DFT results

HSE gives a random substitutional alloy of Ca₃Ge₀.₀₉₅Sn₀.₉₀₅O in Pm3̄m a theoretical bowing parameter b of the energy gap of 0.02 eV.